Simulation summary

[DFT (r2SCAN)] hexagonal B6Sc2Ti (space group P6/mmm): plasma frequency ωp = 4.81 eV, vF,rms = 5.52 ×10⁵ m/s, resistivity–mean free path product (ρλ) = 12.2 ×10⁻¹⁶ Ω m², minimum plasma energy ħω_p = 4.22 eV, ωp,max = 5.08 eV, resistivity scaling figure of merit ρλ for the best axis = 10.9 ×10⁻¹⁶ Ω m²
[mBEEF] orthorhombic HgMg3S2Se2 (space group Pmm2): average electron effective mass = 0.27 m_0
[DFT (r2SCAN)] Ba3MoO6 (space group P21/c): shear elastic modulus = 30.5 GPa, Young modulus = 83.2 GPa, Poisson's ratio ν = 0.37, ρ = 5.94 g cm⁻³, bulk modulus (K) = 102 GPa, elastic anisotropy index Aᵁ = 1.7
[DFT (r2SCAN)] triclinic AgAu2Pd4 (space group P1), neutral missing Au atom (next to 3 Ag, 1 Au and 8 Pd), relative to the pure elements, supercell of 28 atoms: E_f = 1.6 eV
[rVV10] triclinic C4H5N3Se5 (space group P-1): formation enthalpy = 0.2 eV atom⁻¹
[DFT (r2SCAN)] cubic Laves phase Co2Sc, (110) facet: surface energy σ = 2.2 J/m^2
[r2SCAN+rVV10] trigonal CaMg2As2(0001)/hexagonal MoSe2(0001) interface: work of separation W_sep = 0.42 J/m^2, shortest nearest-neighbour distance across the interface = 2.93 Å, interface dipole potential step ΔV = -0.35 eV
[DFT (PBEsol)] monoclinic CaCd2Ga2N4 (space group Cm), lattice parameters set to CaMg2Ga2N4 values: wavenumber of the lowest-lying optical phonon at the Brillouin zone centre (negative if imaginary) = 67.57 cm⁻¹
[r2SCAN+rVV10] monoclinic tin(II) monofluorophosphate (space group P21/c): elastic modulus c46 = 1.7 GPa
[EAM (force field)] tetragonal Al5CoTi2 (space group P4/mmm): elastic modulus C44 = 49.70 GPa, Poisson's ratio νH in the Hill approximation = 0.319, isotropic aggregate VP = 6.181 km/s, transverse acoustic velocity vT in polycrystalline form = 3.188 km/s, Debye temperature (elastic) = 421.7 K
[phonons at Γ and the response to a field (r2SCAN)] wurtzite-derived zinc silicon nitride: AMSET input static dielectric constant ε0 = 9.4, effective polar optical phonon energy = 89 meV
[DFT (r2SCAN)] orthorhombic IrNi (space group Pmma): principal EFG component Vzz at the Ni site = -0.80 ×10²¹ V/m², magnitude of the Ni quadrupole coupling constant = 3.15 MHz, highest nuclear quadrupole resonance frequency of nickel = 1.58 MHz